Simulation summary

* CaYGa2 (space group Fm-3m): r²SCAN plasma frequency 5.30 eV, rms Fermi velocity 7.39 ×10⁵ m/s, resistivity times mean free path 13.9 ×10⁻¹⁶ Ω m²
* Cr1 Mg2 O6 Ru1 (space group R3, #146): the RPA on the spins' coupling (on r2SCAN+U's orbitals) lead of parallel spins by the RPA -77 meV per magnetic atom, coupling across one anion by the RPA -12.9 meV
* N2 Se1 Ti2 (space group P-3m1, #164): MACE-MPA-0 (machine-learned potential) volume 12.9 Å³ per atom
* C13H12N4O (space group P21): r2SCAN+rVV10 field gradient Vzz (O) 12.9 ×10²¹ V/m², field gradient's asymmetry (O) 0.07, quadrupole coupling size (O) 8.01 MHz, highest NQR line (O) 2.40 MHz
* Nb1 Ta1 Zr1 (space group P3m1, #156): GGA-PBEsol density of states within about 0.2 eV of the Fermi level 1.400 states/eV per atom, mean Fermi velocity 2.880 10⁵ m/s, shear modulus (Hill average) 37.11 GPa, Young's modulus (Hill average) 102.9 GPa, elastic constant C11 198.5 GPa, elastic constant C12 147.8 GPa
* Na1 Nd2 O6 Ru1 (space group P2$_{1}$/c, #14), at 300 K: r²SCAN lattice thermal conductivity within one 100 nm grain (a) 2.1 W/(m K), lattice thermal conductivity within one 100 nm grain (b) 2.4 W/(m K), lattice thermal conductivity within one 100 nm grain (c) 2.0 W/(m K)
* Au1 Zr8 (space group I4/mmm, #139): GGA-PBEsol bulk modulus 105 GPa
* 4H-carborundum (space group P6$_{3}$mc, #186), Cl-C pair (Cl$_\text{C}$–C$_\text{i}$): r²SCAN (remark: Cl_C–C_i(+1) has rearranged away from the named sites) binding energy (positive if they attract) (Cl_C(+1) + C_i(0) → Cl_C–C_i(+1)) 3.89 eV
* S4 V5 (space group I4/m, #87): r²SCAN largest spin moment within a sphere 1.36 μB
* amorphous (HfO$_{2}$)$_{0.634}$(SiO$_{2}$)$_{0.273}$(Nb$_{2}$O$_{5}$)$_{0.093}$: r2SCAN+rVV10 (remark: a learned potential made the glass; this method failed its lab check; its conductivities tend to be low) Allen-Feldman thermal conductivity (100 K) 0.351 W/(m K), Allen-Feldman thermal conductivity (150 K) 0.475 W/(m K), Allen-Feldman thermal conductivity (200 K) 0.567 W/(m K), Allen-Feldman thermal conductivity (250 K) 0.636 W/(m K), Allen-Feldman thermal conductivity (400 K) 0.756 W/(m K), Allen-Feldman thermal conductivity (500 K) 0.796 W/(m K)
* FeF4 (space group Cmmm), -0.75% uniaxial strain along [100]: PBEsol+SOC (remark: not the ground state) magnetic moment 0.00 μB per atom
* rocksalt strontium monoselenide, Se-site As: r2SCAN+rVV10 with HSE06 band edges transition level above valence band (+1/0) 0.44 eV, transition level below conduction band (+1/0) 2.62 eV, transition level above valence band (0/-1) 1.27 eV, transition level below conduction band (0/-1) 1.80 eV
* Br6 Mn1 Na2 Rb1 (space group P1, #1): r2SCAN+U+rVV10 electron effective mass 1.30 electron masses
* Ca1 O8 Pb2 Sr5 (space group I-42m, #121): HSE calculated least direct gap 2.73 eV, calculated band gap with spin-orbit coupling 1.88 eV
* Ba1 Rh2 Si9 (space group C2/c, #15), Si-site As, site 4e at 0 0.75 0.25, in the growth that favours it most: r2SCAN with HSE06 band edges (remark: further charges may be stable) formation energy with Fermi level at valence band top (charge +1) 0.77 eV, formation energy with Fermi level at valence band top (charge 0) 1.10 eV
* In1 N2 Sc1 (space group P4mm, #99): GGA-PBEsol volume 11.9 Å³ per atom